{"formula": "MnAlIrO₆", "sg": "P3̄1c", "case": "600 K", "xc": "r²SCAN+U", "50% thermal conductivity accumulation frequency at 100 nm grain size [cm-1]": 101, "90% thermal conductivity accumulation frequency at 100 nm grain size [cm-1]": 321}
{"formula": "ZnP₃", "sg": "Pmmn", "case": "300 K", "xc": "r2SCAN", "50% thermal conductivity accumulation frequency at 100 nm grain size [cm-1]": 85, "90% thermal conductivity accumulation frequency at 100 nm grain size [cm-1]": 184}
{"formula": "arsenopyrite-type FeSbS", "case": "600 K", "xc": "r2SCAN", "50% thermal conductivity accumulation frequency at 100 nm grain size [cm-1]": 86, "90% thermal conductivity accumulation frequency at 100 nm grain size [cm-1]": 172}
{"formula": "Co₂MnSe₄", "sg": "C2/m", "case": "300 K", "xc": "r2SCAN", "50% thermal conductivity accumulation frequency at 100 nm grain size [cm-1]": 77, "90% thermal conductivity accumulation frequency at 100 nm grain size [cm-1]": 150}
{"formula": "Ga₂TeSe₂", "sg": "I4₁md", "case": "600 K", "xc": "r²SCAN+rVV10", "50% thermal conductivity accumulation frequency at 100 nm grain size [cm-1]": 32, "90% thermal conductivity accumulation frequency at 100 nm grain size [cm-1]": 128}
{"formula": "ZnMnSn₂O₆", "sg": "R3", "case": "600 K", "xc": "r²SCAN+U", "50% thermal conductivity accumulation frequency at 100 nm grain size [cm-1]": 73, "90% thermal conductivity accumulation frequency at 100 nm grain size [cm-1]": 214}
{"formula": "ScSi4B18C", "sg": "C2/m", "case": "at 600 K", "xc": "r2SCAN", "50% thermal conductivity accumulation frequency at 100 nm grain size [cm-1]": 173, "90% thermal conductivity accumulation frequency at 100 nm grain size [cm-1]": 467}
{"formula": "Sr3CaS4", "sg": "P4/mmm", "case": "at 600 K", "xc": "r²SCAN+rVV10", "50% thermal conductivity accumulation frequency at 100 nm grain size [cm-1]": 82, "90% thermal conductivity accumulation frequency at 100 nm grain size [cm-1]": 138}
{"formula": "Ge₂ON₂", "sg": "Cmc2₁", "case": "300 K", "xc": "r2SCAN", "50% thermal conductivity accumulation frequency at 100 nm grain size [cm-1]": 114, "90% thermal conductivity accumulation frequency at 100 nm grain size [cm-1]": 243}
{"formula": "BaBiO(AsO₄)", "sg": "P1̄", "case": "600 K", "xc": "r2SCAN", "50% thermal conductivity accumulation frequency at 100 nm grain size [cm-1]": 40, "90% thermal conductivity accumulation frequency at 100 nm grain size [cm-1]": 420}
{"formula": "SbSe2", "sg": "C2/m", "case": "at 300 K", "xc": "r²SCAN+rVV10", "50% thermal conductivity accumulation frequency at 100 nm grain size [cm-1]": 40, "90% thermal conductivity accumulation frequency at 100 nm grain size [cm-1]": 107}
{"formula": "double perovskite Ba₂CaTeO₆", "case": "600 K", "xc": "r2SCAN", "50% thermal conductivity accumulation frequency at 100 nm grain size [cm-1]": 80, "90% thermal conductivity accumulation frequency at 100 nm grain size [cm-1]": 375}
{"formula": "Sr₂MgBiSb", "sg": "Cmc2₁", "case": "600 K", "xc": "r²SCAN+rVV10", "50% thermal conductivity accumulation frequency at 100 nm grain size [cm-1]": 36, "90% thermal conductivity accumulation frequency at 100 nm grain size [cm-1]": 88}
{"formula": "SrZnPF", "sg": "P4/nmm", "case": "600 K", "xc": "r2SCAN", "50% thermal conductivity accumulation frequency at 100 nm grain size [cm-1]": 72, "90% thermal conductivity accumulation frequency at 100 nm grain size [cm-1]": 154}
{"formula": "Bi₂InS₄Cl", "sg": "C2/m", "case": "300 K", "xc": "r²SCAN+rVV10", "50% thermal conductivity accumulation frequency at 100 nm grain size [cm-1]": 53, "90% thermal conductivity accumulation frequency at 100 nm grain size [cm-1]": 194}
{"formula": "BaY₂O₄", "sg": "Cmcm", "case": "600 K", "xc": "r2SCAN", "50% thermal conductivity accumulation frequency at 100 nm grain size [cm-1]": 81, "90% thermal conductivity accumulation frequency at 100 nm grain size [cm-1]": 226}
{"formula": "Cd₂SeS", "sg": "P4̄m2", "case": "300 K", "xc": "r²SCAN+rVV10", "50% thermal conductivity accumulation frequency at 100 nm grain size [cm-1]": 38, "90% thermal conductivity accumulation frequency at 100 nm grain size [cm-1]": 101}
{"formula": "Ba2Zn2O2TeSe", "sg": "P3m1", "case": "at 300 K", "xc": "r2SCAN", "50% thermal conductivity accumulation frequency at 100 nm grain size [cm-1]": 57, "90% thermal conductivity accumulation frequency at 100 nm grain size [cm-1]": 135}
{"formula": "BaScSe2F", "sg": "P4/mmm", "case": "at 300 K", "xc": "r2SCAN", "50% thermal conductivity accumulation frequency at 100 nm grain size [cm-1]": 137, "90% thermal conductivity accumulation frequency at 100 nm grain size [cm-1]": 247}
{"formula": "LaTeF", "sg": "P63/mmc", "case": "at 300 K", "xc": "r2SCAN", "50% thermal conductivity accumulation frequency at 100 nm grain size [cm-1]": 71, "90% thermal conductivity accumulation frequency at 100 nm grain size [cm-1]": 124}
{"formula": "LaNiTeO₆", "sg": "C2", "case": "600 K", "xc": "r²SCAN+U", "50% thermal conductivity accumulation frequency at 100 nm grain size [cm-1]": 73, "90% thermal conductivity accumulation frequency at 100 nm grain size [cm-1]": 286}
{"formula": "Si₅O(PO₄)₆", "sg": "R3̄", "case": "600 K", "xc": "r2SCAN", "50% thermal conductivity accumulation frequency at 100 nm grain size [cm-1]": 87, "90% thermal conductivity accumulation frequency at 100 nm grain size [cm-1]": 397}
{"formula": "melilite-type Ba₂CoSi₂O₇", "case": "300 K", "xc": "r²SCAN+U", "50% thermal conductivity accumulation frequency at 100 nm grain size [cm-1]": 50, "90% thermal conductivity accumulation frequency at 100 nm grain size [cm-1]": 218}
{"formula": "Ba₂CuF₆", "sg": "Cmce", "case": "300 K", "xc": "r2SCAN", "50% thermal conductivity accumulation frequency at 100 nm grain size [cm-1]": 57, "90% thermal conductivity accumulation frequency at 100 nm grain size [cm-1]": 265}